Calculated properties

- a-SiO2/(Yb,Sr)Ox/a-HfO2 (Yb:Sr = 75:25 in the interlayer): r²SCAN (remark: a learned potential made the glass) thickness increment Δt 2.51 Å, energy relative to the crystalline oxide, normalised per cation -0.170 eV